Within r2SCAN+SOC, AgCrSe2 (R-3m) is found to have an orbital moments (spins along a, Se) of 0.002 μB. Ti2VCu (P4/mmm) was studied in r2SCAN+SOC, where its magnetic anisotropy constant equals 0.066 MJ/m³, its magnetic anisotropy energy equals 0.025 meV per magnetic atom and its spin magnetisation equals 0.18 T. Within r2SCAN+rVV10, amorphous Zr73Si27 oxide (remark: a learned potential made the glass; this method failed its lab check; its conductivities tend to be low) is found to have a Allen-Feldman thermal conductivity (100 K) of 0.452 W/(m K), a Allen-Feldman thermal conductivity (150 K) of 0.635 W/(m K), a Allen-Feldman thermal conductivity (200 K) of 0.764 W/(m K), a Allen-Feldman thermal conductivity (250 K) of 0.856 W/(m K), a Allen-Feldman thermal conductivity (400 K) of 1.00 W/(m K) and a Allen-Feldman thermal conductivity (500 K) of 1.05 W/(m K). Within r²SCAN, CaGeP2O8 (C2/m, No. 12) is found to have a bulk over shear modulus of 1.40, a longitudinal sound speed of 7.05 km/s, a transverse sound speed of 4.27 km/s, a mean sound speed of 4.72 km/s, a Debye temperature of 622 K and a minimum lattice thermal conductivity of 1.7 W/(m K).